Simulation summary

Compound	Symmetry	Case	Functional	Strain component in the direction normal to (101̄0) [%]
Mg₂Sn₅S₅Se₂	R3m, #160	(101̄0)-plane biaxial strain: -1.6%	r²SCAN	1.510